Calculated properties

## Ta2Nb2AsSb3 (Pmm2, no. 25)
DFT-HSE06 results
volume: 20 Å³/atom